Calculated properties

When Cs$_3$Nb$_2$Cl$_9$ (10$\bar{1}$0) in P6$_3$/mmc, #194 (terminated by a half-occupied layer of CsCl, with 2 Cl, CsNb, Cl, 2 Cl, Cl, CsNb, 2 Cl and CsCl beneath) is calculated with r²SCAN+rVV10, the moment within spheres of topmost atoms (Nb) is 0.55 μB.
We ran r²SCAN+rVV10 on FrMgSbTe$_3$ in P2$_1$/m, #11 and found that its volume is 39.8 Å³/atom.
When InAl4As2P3 in R3m is calculated with GFN1-xTB (tight binding), the lowest optical phonon at the zone centre (negative if imaginary) is 35.64 cm⁻¹.
When WAlN$_2$ in P3m1, #156 is calculated with r2SCAN meta-GGA, the resistivity times mean free path, ρλ (in the basal plane) is 15.78 10⁻¹⁶ Ω m² and the resistivity times mean free path, ρλ (along c) is 7.872 10⁻¹⁶ Ω m².